Computed values

| Compound | Method | Remark | Result |
|---|---|---|---|
| Cd(0001) on Pt2Si(100) (ThH2 structure) | r2SCAN+rVV10 | - | work of separation 1.87 J/m²; work of adhesion (at most twice the metal's surface energy) 0.92 J/m²; contact angle 0 degrees; spacing 2.27 Å |
| cubic BaTe(100)/monoclinic MgV$_2$O$_6$(10-1) stack | r2SCAN+rVV10 | - | work of separation 0.46 J/m²; shortest distance across 2.67 Å; interface dipole -0.63 eV |
| P41212 SiO2(101) on P63/mmc WSe2(0001) | r2SCAN+rVV10 | - | work of separation 0.34 J/m²; shortest distance across 2.66 Å; interface dipole 2.05 eV |
| NaCl-type LaBi(100)/NaCl-type NdSb(100) stack | r2SCAN+rVV10 | - | work of separation 1.35 J/m²; shortest distance across 3.26 Å; contact potential -0.213 eV |
| orthorhombic InVO$_4$(010)/hexagonal MoS$_2$(0001) stack | r2SCAN+rVV10 | - | work of separation 0.264 J/m²; shortest distance across 3.01 Å; interface dipole 0.305 eV |
| tetragonal TiAl(101)/hexagonal MoTe$_2$(0001) stack | r2SCAN+rVV10 | this method failed a lab check: work of separation | work of separation 0.93 J/m² |
| orthorhombic W$_2$C(010)/tetragonal TaO$_2$(100) stack | r2SCAN+rVV10 | - | work of separation 3.02 J/m²; shortest distance across 1.96 Å; contact potential 0.33 eV |
| trigonal ZrS$_2$(0001)/hexagonal ZnS(10-10) [4H polytype] stack | r2SCAN+rVV10 | - | work of separation 0.311 J/m²; shortest distance across 2.56 Å; interface dipole -0.519 eV |
| rhombohedral MgPSe$_3$(0001)/hexagonal GaN(0001)A stack | r2SCAN+rVV10 | - | work of separation 1.00 J/m²; shortest distance across 1.61 Å; interface dipole -0.24 eV |
| trigonal Ti$_2$O(0001)/trigonal Te(10-10) stack | r2SCAN+rVV10 | this method failed a lab check: work of separation | work of separation 3.20 J/m² |
| Pb(111) in contact with VN(110) | r2SCAN+rVV10 | - | work of separation 1.56 J/m²; work of adhesion (at most twice the metal's surface energy) 0.931 J/m²; contact angle 0 degrees; spacing 2.33 Å |
| hexagonal Nb$_5$N$_6$(0001)/cubic InSb(111)B stack, lattice match 2 | r2SCAN+rVV10 | this method failed a lab check: work of separation | work of separation 1.65 J/m² |
| α-W(111)/rhombohedral Sb(0001) stack | r2SCAN+rVV10 | - | work of separation 2.76 J/m²; shortest distance across 2.75 Å; contact potential 0.0508 eV |
| fcc Pt(111)/hexagonal TiSe(10-10) stack, lattice match 2 | r2SCAN+rVV10 | - | work of separation 3.42 J/m²; shortest distance across 2.40 Å; contact potential 1.89 eV |
| Pm-3n Nb3Ge(111) on P63/m Si3N4(0001) | r2SCAN+rVV10 | this method failed a lab check: work of separation | work of separation 3.78 J/m² |
| zircon-type ZrSiO$_4$(110)/monoclinic Ga$_2$O$_3$(100) stack | r2SCAN+rVV10 | - | work of separation 0.67 J/m²; shortest distance across 2.02 Å; interface dipole -0.11 eV |
| Sb(0001) in contact with MgSiN$_2$(010) | r2SCAN+rVV10 | this method failed its lab check | work of separation 0.45 J/m²; work of adhesion (at most twice the metal's surface energy) 0.45 J/m²; contact angle 60 degrees |
| tetragonal CuMnAs(001)/cubic SrTiO$_3$(100) stack | r2SCAN+rVV10 | this method failed a lab check: work of separation | work of separation 2.26 J/m² |
| tetragonal NbPd$_3$(001)/CsCl-type PrHg(100) stack | r2SCAN+rVV10 | - | work of separation 3.50 J/m²; shortest distance across 2.97 Å; contact potential 1.14 eV |
| NiAl(110) in contact with OsB$_2$(110) | r2SCAN+rVV10 | - | work of separation 3.41 J/m²; work of adhesion (at most twice the metal's surface energy) 3.41 J/m²; contact angle 45 degrees; spacing 1.60 Å |
| tetragonal Na$_2$HgO$_2$(001)/tetragonal SnO$_2$(110) stack, lattice match 2 | r2SCAN+rVV10 | - | work of separation 0.678 J/m²; shortest distance across 2.41 Å; interface dipole -2.52 eV |
| film of tetragonal AgAlTe₂(110) on rhombohedral BaSnF₆(011̄2) | r2SCAN+rVV10 | - | work of separation 0.44 J/m²; shortest distance across 1.78 Å; interface dipole 0.00 eV |
| cubic K$_2$Pt(111)/orthorhombic LaGaO$_3$(110) stack | r2SCAN+rVV10 | - | work of separation 0.922 J/m²; shortest distance across 2.62 Å; interface dipole -0.553 eV |
| α-Ta(100)/tetragonal HfO$_2$(001) stack | r2SCAN+rVV10 | this method failed a lab check: work of separation | work of separation 2.43 J/m² |
| δ-Ni$_2$Si(001)/cubic In$_2$O$_3$(110) stack | r2SCAN+rVV10 | this method failed a lab check: work of separation | work of separation 2.93 J/m² |
| cubic Ir(100)/TiO$_2$(112) (I4$_1$/amd) stack | r2SCAN+rVV10 | this method failed a lab check: work of separation | work of separation 1.65 J/m² |
| Fddd TiSi2(001) on I-42m Ag2BaGeS4(110) | r2SCAN+rVV10 | this method failed a lab check: work of separation | work of separation 1.25 J/m² |
| trigonal CaZn$_2$As$_2$(10-11)/orthorhombic KCuO$_2$(010) stack, lattice match 2 | r2SCAN+rVV10 | - | work of separation 0.282 J/m²; shortest distance across 1.99 Å; interface dipole 2.22 eV |
| body-centered tetragonal In(101)/orthorhombic CaAg(001) stack | r2SCAN+rVV10 | - | work of separation 1.59 J/m²; shortest distance across 2.80 Å; contact potential 0.764 eV |
| spinel Ag$_2$MoO$_4$(110)/orthorhombic Ca$_2$SnO$_4$(101) stack | r2SCAN+rVV10 | - | work of separation 1.56 J/m²; shortest distance across 2.09 Å; interface dipole 0.77 eV |
| Fm-3m Co2FeAl(110) on I-42d CuInSe2(110) | r2SCAN+rVV10 | this method failed a lab check: work of separation | work of separation 1.84 J/m² |
| monoclinic Bi$_2$In$_4$S$_9$(100)/cubic AlP(110) stack | r2SCAN+rVV10 | - | work of separation 0.762 J/m²; shortest distance across 2.26 Å; interface dipole -0.515 eV |